1. Mo$_3$Pt$_4$Co [Cmm2, no. 35]: vdW-DF conventional cell volume (Z = 2) 250.0 Å³, volume per atom 15.63 Å³
2. Hf$_3$Zr$_3$CN$_5$ [P2/m, no. 10]: DFT (PBE) unit-cell volume (Z = 1) 145.8 Å³, volume per atom 12.15 Å³
3. Ba3P3O10Cl [Pca21]: DFT (r2SCAN) volume of the unit cell 1136 Å³, number of atoms in the cell 68
4. tetragonal BaTiO$_3$: MS2 unit cell volume (Z = 1) 64.14 Å³
5. KSrWNbO$_6$ [F$\bar{4}$3m, no. 216]: DFT (r2SCAN) cell volume (Z = 4) 507.7 Å³
6. FePd$_4$ [I4/m, no. 87]: hybrid DFT (HSE06) cell volume V 147.1 Å³, number of atoms in the cell 10, volume per atom 14.71 Å³
7. KRh$_2$Sb$_2$ [I4/mmm, no. 139]: r2SCAN+rVV10 volume of the conventional unit cell (10 atoms) 245.6 Å³, volume per atom 24.56 Å³
8. Sn$_2$WMoS$_8$ [P3m1, no. 156]: rVV10 volume of the conventional unit cell 249.5 Å³, number of atoms in the cell 12